Simulation summary

formula; space group; functional; result
GeSi2Se6; C2/c; r2SCAN + SOC; "spin-orbit-induced spin splitting in the valence band 0.00 meV; linear-in-k valence-band spin-splitting parameter 0.00 eV Å; conduction-band spin splitting Δc 0.00 meV; linear spin-splitting coefficient of the conduction band 0.00 eV Å"
C6H6FN; Pca21; r2SCAN + SOC; "spin-orbit-induced spin splitting in the valence band 0.00 meV; conduction-band spin splitting Δc 0.00 meV"